formula & space group & system & functional & energy gap to the conduction band edge at the zone-boundary point k = (1, 0, −0.5) [eV] & separation between the VBM and the conduction-band edge close to wave vector (0.27, 0, −0.31) [eV] & separation between the VBM and the conduction-band edge close to wave vector (0.81, 0, 0.23) [eV] & energy gap to the conduction band edge at the zone-boundary point k = (1, 0, 0) [eV] \\
\hline
MgMoxCr1−xO4 (x = 0.25) & C2/m & chemically disordered alloy & HSE06 & 3.97 & 3.98 & 4.01 & 4.04 \\